First-principles data

crystal & symmetry & theory & result \\
\hline
monoclinic W₅ReSi₁₂ & P2/m, no. 10 & r²SCAN & volume of the conventional unit cell (18 atoms) 240.1 Å³; volume per atom 13.34 Å³ \\
YScN2 & R-3m & GGA-PBEsol & unit cell volume (hexagonal axes) 152.5 Å³; number of atoms in the cell 12; volume per atom 12.71 Å³ \\
monoclinic Ni₆B₅ & C2, no. 5 & r²SCAN & unit cell volume (Z = 2) 181.9 Å³ \\
rhombohedral TlLaSe₂ & R-3m, no. 166 & r2SCAN+rVV10 & cell volume V (hexagonal axes, 12 atoms) 380.3 Å³; volume per atom 31.69 Å³ \\